At the r2SCAN level, Bi2AuPuO8 [P-1, #2] shows a me* at 4° from [10−1] of 1.1 mₑ, a me* at 21° from [1−11] of 2.3 mₑ and a me* at 24° from [110] of 2.9 mₑ.